Computed values

tetragonal HgLiCsTe2 (space group I-4m2), Ba-on-Cs substitution, under the most favorable growth conditions for the defect; r2SCAN+rVV10 with HSE06 band edges; formation energy E_f of the defect with charge +1 for a Fermi level at the top of the valence band -0.22 eV; formation energy E_f of the defect with charge 0 for a Fermi level at the top of the valence band 1.27 eV; formation energy E_f of the defect with charge -1 for a Fermi level at the top of the valence band 2.87 eV
monoclinic Cu3KTe2 (space group C2/m), K vacancy, under the most favorable growth conditions for the defect; r2SCAN with HSE06 band edges; formation energy E_f of the defect with charge 0 for a Fermi level at the top of the valence band 0.03 eV; formation energy E_f of the defect with charge -1 for a Fermi level at the top of the valence band 0.07 eV